Computed values

1. ScSrF5 in C2/c: DFT-r2SCAN formation energy -4.3 eV per atom
2. Fe4ZrP12 in Im-3: DFT-r2SCAN interband ε2 (0.5 eV) 0.39, interband ε2 (0.75 eV) 3.1, interband ε2 (1 eV) 28, interband ε2 (1.25 eV) 22, interband ε2 (1.5 eV) 14, interband ε2 (2 eV) 16
3. Ge8Te7Se in R3m, electrons: r2SCAN+SOC (remark: The undoped crystal's own electrons and holes change the coefficient by 10 μV/K or more up to 10¹⁹ per cm³ at 600 K and up to 10¹⁹ at 900 K, and the second set's often at heavier doping and lower temperature too. Those values, of which some even have their sign reversed, hang on the gap, and on giving electrons and holes the same relaxation time. r2SCAN usually makes a gap too narrow. HSE06 gives these bands a gap of 0.52 eV) Seebeck coefficient at 300 K (doping 1e+18 per cm³) -312 μV/K, Seebeck coefficient at 300 K (doping 1e+19 per cm³) -145 μV/K, Seebeck coefficient at 300 K (doping 1e+20 per cm³) -82 μV/K, Seebeck coefficient at 300 K (doping 1e+21 per cm³) -58 μV/K
4. Ta2MnPt9 in P4/mmm: DFT-r2SCAN quadrupole coupling size (Mn) 11.0 MHz, highest NQR line (Mn) 3.31 MHz
5. ZrB8 in Cm: DFT-r2SCAN density 3.96 g/cm³, states at Fermi level 0.11 per eV per atom
6. ZrHfO4 in P2_1, aluminum incorporated on the zirconium sublattice (AlZr): r2SCAN with HSE06 band edges (remark: further charges may be stable) transition level above valence band (+1/-1) 1.17 eV, transition level below conduction band (+1/-1) 4.54 eV
7. PdBaGe2(11-20) surface in R-3m, 12.8 Å thin film: vdW-DF3-opt1 density of states within about 0.2 eV of the Fermi level 0.461 states/eV per atom
8. AlInPAs in P3m1, under uniaxial strain of -3% in the [1-100] direction: DFT-HSE06 mean transverse strain 0.781 %
9. HgCd7S8 in P3m1: DD-PBE0 theoretical smallest direct gap 1.811 eV
10. InAgRbF6 in C2: r2SCAN shifted to the HSE06 gap onset of direct absorption at 1 per μm 2.91 eV, theoretical onset above band gap 0.04 eV, onset of direct absorption at 10 per μm 4.72 eV, direct absorption at 589 nm 0.00 per μm, efficiency of an ideal solar cell 0.5 μm thick by direct absorption 2.2 %
11. TiZr2N4 in C2/m: DFT-r2SCAN volume 12 Å³ per atom
12. AgInSiSe4 in I-4: r2SCAN+SOC r2SCAN gap with the coupling 1.71 eV